Computed values

| Compound | Space group | Case | Functional | Remark | Result | measured |
|---|---|---|---|---|---|---|
| Ca<sub>3</sub>Se<sub>2</sub>S | Immm, No. 71 | - | r2SCAN+rVV10 | - | single-axis rms displacement u<sub>rms</sub> (Ca, 298 K) 0.093 Å; single-axis rms displacement u<sub>rms</sub> (Se, 298 K) 0.087 Å; single-axis rms displacement u<sub>rms</sub> (S, 298 K) 0.090 Å | - |
| PbIBr | Pnma, No. 62 | bismuth atom occupying a lead lattice site (Bi<sub>Pb</sub>) | r2SCAN+rVV10 with HSE06 band edges | further charges may be stable | zero-phonon line for hole capture in charge state -1 2.33 eV; relaxation energy E<sub>rel</sub> (hole capture, initial charge -1) 0.92 eV; ⟨ħω⟩ (h⁺ capture, initial q = -1) 9 meV; lower-bound estimate of the Huang–Rhys parameter S for hole trapping in charge state -1 100.5; classical activation energy for non-radiative capture of a hole by the defect with charge -1 0.54 eV; peak emission energy E<sub>em</sub> for hole capture at charge -1 (if radiative) 1.41 eV | - |
| Na2Ti6C3O6 | C2/m | - | r2SCAN meta-GGA | - | shear modulus of elasticity 79 GPa; Young's modulus (Y) 197 GPa | - |
| Nd3BiO4Cl4 | Pmm2 | - | r2SCAN meta-GGA | - | minimum bismuth–oxygen bond distance d<sub>min</sub> 2.23 Å; minimum neodymium–oxygen bond distance d<sub>min</sub> 2.34 Å; minimum neodymium–chlorine bond distance d<sub>min</sub> 3.07 Å | - |
| La<sub>2</sub>RhIr<sub>3</sub>Sb<sub>4</sub> | P-4m2, No. 115 | 193Ir Mössbauer parameters | r2SCAN meta-GGA | - | mean isomer shift δ with respect to metallic iridium -0.34 mm/s | - |
| GeTe | Cmcm | (061) surface | r2SCAN+rVV10 | - | work function Φ 4.85 eV | GeTe (R3m): work function = 4.8 eV (2e+20 carriers per cm³, p-type, from Al-Al2O3-GeTe junction, tunnelling) |
| CuCrHfS<sub>4</sub> | Imma, No. 74 | - | r2SCAN meta-GGA | may be too low, without LO-TO splitting | maximum phonon frequency 396 1/cm | - |
| CoSbS | P2<sub>1</sub>3, No. 198 | - | PBEsol, with HSE06's band energies | - | ambipolar charge-carrier mobility (μ<sub>amb</sub>) 82 cm²/Vs | - |
| Hf<sub>4</sub>Ta<sub>4</sub>Ti<sub>7</sub>Mn | P-43m, No. 215 | - | SevenNet-l3i5 (machine-learned potential) | - | enthalpy of formation 0.03 eV per atom | - |
| Ce<sub>3</sub>BiO<sub>4</sub>Cl<sub>4</sub> | Pmm2, No. 25 | - | r2SCAN+U | - | magnetic moment 0.25 μB/atom | - |
| D03 TaW<sub>3</sub> | - | beryllium in an interstitial position (Be<sub>i</sub>) | r2SCAN meta-GGA | - | binding energy for single-Be insertion -4.02 eV; relaxation volume of one Be interstitial 11.5 Å³; net cell magnetic moment change ΔM for one added Be atom 0.00 Bohr magnetons | - |
| BaYTe2 | R-3m | - | r2SCAN+rVV10 | - | mean atoms-in-molecules (AIM) basin volume for Ba 29.1 Å³; mean atoms-in-molecules (AIM) basin volume for Y 17.6 Å³; mean atoms-in-molecules (AIM) basin volume for Te 46.1 Å³ | - |